First-principles data

We ran r²SCAN on La₂AuZnSi₂ (P-6m2) and found that its net spin moment is 0.05 μB per atom.